DFT results

Mg2SiSe4 (P-3m1)
functional: SCAN
remark: doubtful: it includes the strain energy of another functional's geometry
E_form: -1.02 eV atom⁻¹

ordered MgTe0.5Se0.5 (R3m)
functional: r2SCAN+rVV10
E_form: -1.21 eV atom⁻¹

CsYMgSe3 (P2_1/m)
functional: r2SCAN+rVV10
E_form: -1.82 eV atom⁻¹

Cs4CeTh3S8 (R-3m)
functional: r2SCAN+rVV10
E_form: -1.98 eV atom⁻¹

Bi4Sb2Se9 (Cm)
functional: r2SCAN+D3(BJ)
E_form: -0.38 eV atom⁻¹

BiIn3O6 (Ia-3)
functional: DFT (r2SCAN)
E_form: -1.65 eV atom⁻¹

MnSnGeO6 (P-31c)
functional: r2SCAN+U
E_form: -1.90 eV atom⁻¹

ordered Hf0.5Zr0.5O2 (Pc)
functional: r2SCAN+D3(BJ)
remark: doubtful: it includes the strain energy of another functional's geometry
E_form: -3.81 eV atom⁻¹

MgNb2B6 (P6/mmm)
functional: PET-OMat-S (machine-learned potential)
E_form: -0.53 eV atom⁻¹

Co6Sn5Al (Cmmm), ferromagnetic order
functional: DFT (PBEsol)
E_form: -0.01 eV atom⁻¹

TlCrTe2 (P-3m1)
functional: r2SCAN+rVV10
E_form: -0.43 eV atom⁻¹

Mn2Rh3Zn (Cmmm)
functional: DFT (r2SCAN)
E_form: -0.44 eV atom⁻¹